Experimental results

Experiments find that W (bcc, Im-3m, 2 atoms per cell) has a unit cell volume of 31.86 Å³.

Experiment gives SiO2 (quartz, P3121, 9 atoms per cell, single crystal) a unit cell volume of 112.3 Å³.